Computed values

Task: estimate the HSE06 hybrid DFT result for CN3Ti3W in P4/mmm.
Answer: unit cell volume (8 atoms) 76.53 Å³

Task: estimate the r2SCAN+U result for Ni2O5Sc2 in P-1.
Answer: unit cell volume 366.1 Å³, number of formula units Z 4 and volume per atom 10.17 Å³

Q: What does r2SCAN meta-GGA give for NbW2 in P21/m?
A: The unit cell volume is 99.03 Å³ and the number of atoms in the cell is 6.

Task: estimate the r2SCAN meta-GGA result for GaIrLaSn2 in P4/nmm.
Answer: unit cell volume (Z = 2) 234.5 Å³

Task: estimate the SevenNet-0 (machine-learned potential) result for ThCr2Si2-type As2BaPd2.
Answer: unit cell volume (10 atoms) 217.9 Å³

Q: What does r2SCAN meta-GGA give for Br4Cs2Mg in P21/m?
A: The unit cell volume is 570.4 Å³, the number of atoms in the cell is 14 and the volume per atom is 40.74 Å³.

Task: estimate the SevenNet-0 (machine-learned potential) result for GeNbSi7W3 in Imm2.
Answer: unit cell volume (24 atoms) 342.1 Å³ and volume per atom 14.25 Å³

Q: What does r2SCAN meta-GGA give for strontium fluoroberyllate (SrBeF4) in I41/amd?
A: The unit cell volume is 329.5 Å³, the number of atoms in the cell is 24 and the volume per atom is 13.73 Å³.

Task: estimate the DFT (PBEsol) result for TiNbCo2Cu in Ama2.
Answer: unit cell volume 527.8 Å³ and number of formula units Z 8

Q: What does DFT-LDA give for zinc-blende SiGe in F-43m?
A: The unit cell volume is 164.7 Å³, the number of atoms in the cell is 8 and the volume per atom is 20.59 Å³.

Task: estimate the r2SCAN meta-GGA result for Ba2O5V2 in P4/mmm.
Answer: unit cell volume (9 atoms) 125.5 Å³

Q: What does r2SCAN meta-GGA give for Fe3Ni in R-3m?
A: The unit cell volume (hexagonal axes, 12 atoms) is 138.1 Å³.